First-principles data

1. Fe₂O₃ (diiron trioxide) in #141, element: Fe: harmonic phonons (r²SCAN+U, with PBEsol+U's Born charges) r2SCAN+U top-to-bottom frequency ratio of the first phonon gap (1 if gapless) 1.08, zero-point vibrational energy (ZPVE) calculated with r2SCAN+U 68.1 meV per atom, S_vib (298 K, r2SCAN+U) 89.0 J/(mol K), vibrational heat capacity C_v at 298 K from r2SCAN+U harmonic phonons 94.5 J/(mol K), phonon band centre of Fe (r2SCAN with a Hubbard U correction) 256 cm⁻¹, Fe mean force constant ⟨F⟩ from r2SCAN+U 279 N/m [experimental value: Fe2O3 (hematite, R-3c): standard entropy = 90 J/(mol K) (298 K), heat capacity = 25 cal/(mol K) (298 K)]